DFT results

compound & symmetry & theory & result \\
\hline
cubic ScPb2TaO6 & Fm-3m & DFT-PBEsol & volume of the conventional unit cell 531.5 Å³; number of formula units Z 4 \\
TbPtGa & Pnma & DFT (r2SCAN) & volume of the conventional unit cell 233.6 Å³; number of formula units Z 4 \\
PbZnSnTe3 & Imm2 & MACE-MPA-0 (machine-learned potential) & volume of the conventional unit cell 368.8 Å³; number of formula units Z 2 \\
Sc2OsGa & P4/mmm & DFT (r2SCAN) & volume of the conventional unit cell (4 atoms) 70.28 Å³; volume per atom 17.57 Å³ \\
MnAlSi2 & Cmcm & DFT (r2SCAN) & volume of the conventional unit cell (Z = 8) 501.4 Å³ \\
Al3PAsSb & P3m1 & DFT-PBEsol & volume of the conventional unit cell (Z = 4) 577.5 Å³ \\
Mn2FeAl3 & C2/m & DFT (r2SCAN) & volume of the conventional unit cell 163.0 Å³; number of formula units Z 2; volume per atom 13.58 Å³ \\
CsYS2 & P63/mmc & DFT-PBEsol & volume of the conventional unit cell 222.9 Å³; number of formula units Z 2 \\
HfWGeSiO8 & P-1 & PET-MAD-S 1.6 (machine-learned potential) & volume of the conventional unit cell (12 atoms) 121.5 Å³ \\
Mg2TiCuZn2CdSi2 & Amm2 & SG4 & volume of the conventional unit cell (Z = 2) 288.7 Å³ \\
HgB2C8N8 & P-3m1 & PBEsol+D3(BJ) & volume of the conventional unit cell 307.0 Å³; number of formula units Z 1 \\
AgBiS & P1 & optB88-vdW & volume of the conventional unit cell 162.5 Å³; number of atoms in the cell 6 \\